{"compound": "tetragonal Ga4SiTe4", "space_group": "I-4", "method": "r2SCAN meta-GGA", "unit cell volume (Z = 2) [Å³]": 522.7}
{"compound": "monoclinic HfCr2TiN2", "space_group": "Pm", "method": "DFT (PBEsol)", "volume of the conventional unit cell [Å³]": 67.36, "number of formula units Z": 1}
{"compound": "tetragonal NaBaSF", "space_group": "P4/nmm", "method": "PET-MAD-S 1.6 (machine-learned potential)", "cell volume (8 atoms) [Å³]": 180.8}
{"compound": "BaGd2Si2S8", "space_group": "Cc", "method": "r2SCAN meta-GGA", "unit cell volume [Å³]": 1259, "number of formula units Z": 4}
{"compound": "tetragonal ordered In0.4Ga0.6Sb", "space_group": "I-4m2", "method": "BEEF-vdW", "volume of the conventional unit cell (20 atoms) [Å³]": 666.1}
{"compound": "orthorhombic MoNiSi", "space_group": "Pnma", "method": "r2SCAN+SOC", "unit cell volume (Z = 4) [Å³]": 150.6}
{"compound": "cubic Y2Tc2O7", "space_group": "Fd-3m", "method": "r2SCAN meta-GGA", "unit-cell volume (Z = 8) [Å³]": 1067}
{"compound": "triclinic AuSH", "space_group": "P-1", "method": "rev-vdW-DF2", "cell volume V [Å³]": 117.9, "number of formula units Z": 2, "volume per atom [Å³]": 19.66}
{"compound": "trigonal Ti2C", "space_group": "P-3m1", "method": "DFT (PBEsol)", "cell volume (3 atoms) [Å³]": 38.84, "volume per atom [Å³]": 12.95}
{"compound": "Au2NiGa", "space_group": "P4/mmm", "method": "DFT (PBEsol)", "volume of the unit cell [Å³]": 58.85, "number of atoms in the cell": 4}
{"compound": "Mg3AgGa2Al3", "space_group": "P-62m", "method": "rev-vdW-DF2", "conventional cell volume [Å³]": 166.3, "number of atoms in the cell": 9}
{"compound": "orthorhombic Sr11P10", "space_group": "Immm", "method": "r2SCAN+rVV10", "cell volume V (Z = 4) [Å³]": 2213, "volume per atom [Å³]": 26.35}
{"compound": "LaNiO6Br", "space_group": "P312", "method": "CHGNet 0.3.0 (machine-learned potential)", "remark": "not the ground state", "unit-cell volume [Å³]": 116.7, "number of atoms in the cell": 9, "volume per atom [Å³]": 12.97}
{"compound": "trigonal Ga4Ge2As4H5BrCl4", "space_group": "P3m1", "method": "r2SCAN+rVV10", "unit-cell volume (Z = 1) [Å³]": 433.2, "volume per atom [Å³]": 21.66}
{"compound": "monoclinic ordered In1.5Ga0.5NAs", "space_group": "Cm", "method": "PET-OMAD-S+D3(BJ) (machine-learned potential)", "unit cell volume (16 atoms) [Å³]": 307.4}
{"compound": "orthorhombic ScBiAs2O8", "space_group": "Pnc2", "method": "DFT-LDA", "volume of the conventional unit cell [Å³]": 277.2, "number of atoms in the cell": 24}